compound  space group  method  remark  result
tetragonal bismuthyl iodide  -  vdW-DF3-opt2  -  volume of the unit cell (6 atoms) 147.4 Å³; volume per atom 24.57 Å³
monoclinic Mo<sub>2</sub>Re<sub>2</sub>S<sub>5</sub>Te<sub>2</sub>Se  Pm, monoclinic  rVV10  -  volume of the unit cell 247.4 Å³; number of formula units Z 1
hexagonal LaZnSb  P6<sub>3</sub>/mmc, hexagonal  PET-MAD-S 1.6 (machine-learned potential)  doubtful: it relaxed to a cell whose proportions differ from the given one's by over 8%  volume of the unit cell (12 atoms) 311.6 Å³
monoclinic Sc<sub>5</sub>Cu<sub>2</sub>Ga<sub>5</sub>  C2/m, monoclinic  r²SCAN  -  volume of the unit cell 427.0 Å³; number of atoms in the cell 24
cubic GaSb (gallium(III) antimonide)  Fm-3m, cubic  HSE06  -  volume of the unit cell 188.6 Å³; number of atoms in the cell 8
rhombohedral K<sub>2</sub>PbSnO<sub>3</sub>  R3, rhombohedral  r²SCAN  -  volume of the unit cell (hexagonal axes) 461.4 Å³; number of formula units Z 3
InTaF6  Fm-3m  r²SCAN  -  volume of the unit cell 822.1 Å³; number of atoms in the cell 32
trigonal BiGa<sub>2</sub>Al<sub>3</sub>As<sub>6</sub>  P3m1, trigonal  LDA  -  volume of the unit cell 288.6 Å³; number of formula units Z 1
trigonal ordered In<sub>0.5</sub>Ga<sub>0.5</sub>Sb  P3m1, trigonal  GGA-PBEsol  -  volume of the unit cell (4 atoms) 126.2 Å³
monoclinic RbHS (rubidium bisulfide)  P2<sub>1</sub>/m, monoclinic  GGA-PBEsol  -  volume of the unit cell 153.0 Å³; number of atoms in the cell 6; volume per atom 25.50 Å³
ZrRhSb  F-43m  PET-MAD-S 1.6 (machine-learned potential)  -  volume of the unit cell (12 atoms) 249.4 Å³
hexagonal W<sub>3</sub>AlC<sub>2</sub>  P6<sub>3</sub>/mmc, hexagonal  GGA-PBE  -  volume of the unit cell 151.1 Å³; number of formula units Z 2; volume per atom 12.60 Å³